Within DFT (r2SCAN), ZrPt6Zn5 (Cmmm) is found to have a mean Bader basin volume (Zr) of 11.6 Å³, a mean Bader basin volume (Pt) of 19.0 Å³ and a mean Bader basin volume (Zn) of 10.6 Å³.

C6H9ClN2O6S (P21) was studied in r²SCAN+rVV10, where its mean Bader basin volume (C) equals 10.7 Å³, its mean Bader basin volume (H) equals 4.1 Å³, its mean Bader basin volume (O) equals 16.1 Å³, its mean Bader basin volume (N) equals 13.9 Å³, its mean Bader basin volume (S) equals 5.6 Å³ and its mean Bader basin volume (Cl) equals 5.3 Å³.

CoPt3O6 (Cmmm) was studied in r²SCAN+U, where its mean Bader basin volume (Co) equals 9.8 Å³, its mean Bader basin volume (Pt) equals 14.3 Å³ and its mean Bader basin volume (O) equals 9.8 Å³.

Zr4AuZn (P4/mmm) was studied in DFT (r2SCAN), where its mean Bader basin volume (Zr) equals 18.6 Å³, its mean Bader basin volume (Au) equals 25.8 Å³ and its mean Bader basin volume (Zn) equals 21.3 Å³.

Within DFT (r2SCAN), La2TaVN5 (P21) is found to have a mean Bader basin volume (La) of 18.1 Å³, a mean Bader basin volume (Ta) of 10.8 Å³, a mean Bader basin volume (V) of 8.0 Å³ and a mean Bader basin volume (N) of 13.9 Å³.

La6Ga5Al (Immm) was studied in DFT (r2SCAN), where its mean Bader basin volume (La) equals 24.9 Å³, its mean Bader basin volume (Ga) equals 29.0 Å³ and its mean Bader basin volume (Al) equals 29.7 Å³.

Within DFT (r2SCAN), UCuPO (P4/nmm) is found to have a mean Bader basin volume (U) of 17.4 Å³, a mean Bader basin volume (Cu) of 11.7 Å³, a mean Bader basin volume (P) of 19.5 Å³ and a mean Bader basin volume (O) of 10.8 Å³.

Within DFT (r2SCAN), SrHClF2 (P21/m) is found to have a mean Bader basin volume (Sr) of 16.9 Å³, a mean Bader basin volume (H) of 0.9 Å³, a mean Bader basin volume (Cl) of 27.6 Å³ and a mean Bader basin volume (F) of 14.7 Å³.

ZrIr2Pd (P4/mmm) was studied in DFT (r2SCAN), where its mean Bader basin volume (Zr) equals 11.3 Å³, its mean Bader basin volume (Ir) equals 17.9 Å³ and its mean Bader basin volume (Pd) equals 15.2 Å³.

KLiCuF6 (C2/m) was studied in DFT (r2SCAN), where its mean Bader basin volume (K) equals 20.0 Å³, its mean Bader basin volume (Li) equals 3.2 Å³, its mean Bader basin volume (Cu) equals 6.4 Å³ and its mean Bader basin volume (F) equals 14.2 Å³.

Mn6Co5Ge (Cmmm) was studied in DFT (r2SCAN), where its mean Bader basin volume (Mn) equals 10.9 Å³, its mean Bader basin volume (Co) equals 12.8 Å³ and its mean Bader basin volume (Ge) equals 16.0 Å³.

Within DFT (r2SCAN), BaSr2Ag6 (P6/mmm) is found to have a mean Bader basin volume (Ba) of 27.5 Å³, a mean Bader basin volume (Sr) of 21.2 Å³ and a mean Bader basin volume (Ag) of 29.8 Å³.

Co2CuGa3 (P4/mmm) was studied in DFT (r2SCAN), where its mean Bader basin volume (Co) equals 12.0 Å³, its mean Bader basin volume (Cu) equals 12.6 Å³ and its mean Bader basin volume (Ga) equals 12.1 Å³.

Within DFT (r2SCAN), RbNa2Cd2F7 (I4/mmm) is found to have a mean Bader basin volume (Rb) of 26.5 Å³, a mean Bader basin volume (Na) of 7.9 Å³, a mean Bader basin volume (Cd) of 14.0 Å³ and a mean Bader basin volume (F) of 16.4 Å³.

Sr6BiAl(BO3)6 (R-3) was studied in DFT (r2SCAN), where its mean Bader basin volume (Sr) equals 16.4 Å³, its mean Bader basin volume (Bi) equals 17.1 Å³, its mean Bader basin volume (Al) equals 3.2 Å³, its mean Bader basin volume (B) equals 1.6 Å³ and its mean Bader basin volume (O) equals 14.8 Å³.

ThGeS (I4/mmm) was studied in DFT (r2SCAN), where its mean Bader basin volume (Th) equals 21.0 Å³, its mean Bader basin volume (Ge) equals 22.3 Å³ and its mean Bader basin volume (S) equals 24.2 Å³.

KTaP2O6(P2O7) (P212121) was studied in DFT (r2SCAN), where its mean Bader basin volume (K) equals 18.8 Å³, its mean Bader basin volume (Ta) equals 8.9 Å³, its mean Bader basin volume (P) equals 3.0 Å³ and its mean Bader basin volume (O) equals 17.3 Å³.

Sc3InCN (P-3m1) was studied in DFT (r2SCAN), where its mean Bader basin volume (Sc) equals 10.5 Å³, its mean Bader basin volume (In) equals 32.3 Å³, its mean Bader basin volume (C) equals 17.1 Å³ and its mean Bader basin volume (N) equals 15.1 Å³.

Within DFT (r2SCAN), KBa2Nb3O10 (P4/mmm) is found to have a mean Bader basin volume (K) of 23.8 Å³, a mean Bader basin volume (Ba) of 20.9 Å³, a mean Bader basin volume (Nb) of 9.5 Å³ and a mean Bader basin volume (O) of 15.0 Å³.

Within DFT (r2SCAN), UPdIn (P-62m) is found to have a mean Bader basin volume (U) of 22.9 Å³, a mean Bader basin volume (Pd) of 22.8 Å³ and a mean Bader basin volume (In) of 21.8 Å³.

Ca2CuUS5 (Cmc21) was studied in DFT (r2SCAN), where its mean Bader basin volume (Ca) equals 14.3 Å³, its mean Bader basin volume (Cu) equals 13.6 Å³, its mean Bader basin volume (U) equals 18.4 Å³ and its mean Bader basin volume (S) equals 29.8 Å³.

Within DFT (r2SCAN), GdCo2B2C (I4/mmm) is found to have a mean Bader basin volume (Gd) of 14.7 Å³, a mean Bader basin volume (Co) of 11.8 Å³, a mean Bader basin volume (B) of 6.8 Å³ and a mean Bader basin volume (C) of 13.4 Å³.

Tl2WCl8 (C2/m) was studied in r²SCAN+rVV10, where its mean Bader basin volume (Tl) equals 29.6 Å³, its mean Bader basin volume (W) equals 10.9 Å³ and its mean Bader basin volume (Cl) equals 30.6 Å³.

BaCu2GaSn (P4/nmm) was studied in DFT (r2SCAN), where its mean Bader basin volume (Ba) equals 25.7 Å³, its mean Bader basin volume (Cu) equals 18.5 Å³, its mean Bader basin volume (Ga) equals 20.9 Å³ and its mean Bader basin volume (Sn) equals 26.3 Å³.

Within DFT (r2SCAN), Ba2Au3Sn5 (C2/c) is found to have a mean Bader basin volume (Ba) of 27.7 Å³, a mean Bader basin volume (Au) of 28.5 Å³ and a mean Bader basin volume (Sn) of 26.5 Å³.

Within DFT (r2SCAN), Sc3AgS (Pnma) is found to have a mean Bader basin volume (Sc) of 14.1 Å³, a mean Bader basin volume (Ag) of 35.7 Å³ and a mean Bader basin volume (S) of 24.7 Å³.

Within DFT (r2SCAN), Ca7VN6 (Pbcn) is found to have a mean Bader basin volume (Ca) of 13.9 Å³, a mean Bader basin volume (V) of 8.0 Å³ and a mean Bader basin volume (N) of 19.5 Å³.

gallium antimonate (GaSbO4) (Cmmm) was studied in DFT (r2SCAN), where its mean Bader basin volume (Ga) equals 7.0 Å³, its mean Bader basin volume (Sb) equals 8.9 Å³ and its mean Bader basin volume (O) equals 12.2 Å³.

Within DFT (r2SCAN), Nb2V4Co3C3 (C2/c) is found to have a mean Bader basin volume (Nb) of 13.7 Å³, a mean Bader basin volume (V) of 8.8 Å³, a mean Bader basin volume (Co) of 14.6 Å³ and a mean Bader basin volume (C) of 10.3 Å³.

Within DFT (r2SCAN), YTa2Al4 (I4/mmm) is found to have a mean Bader basin volume (Y) of 15.7 Å³, a mean Bader basin volume (Ta) of 21.0 Å³ and a mean Bader basin volume (Al) of 17.7 Å³.

ScPdPtAl (F-43m) was studied in DFT (r2SCAN), where its mean Bader basin volume (Sc) equals 9.5 Å³, its mean Bader basin volume (Pd) equals 20.4 Å³, its mean Bader basin volume (Pt) equals 25.8 Å³ and its mean Bader basin volume (Al) equals 8.1 Å³.

Sc2Rh2Zn (C2/c) was studied in DFT (r2SCAN), where its mean Bader basin volume (Sc) equals 11.3 Å³, its mean Bader basin volume (Rh) equals 23.8 Å³ and its mean Bader basin volume (Zn) equals 16.5 Å³.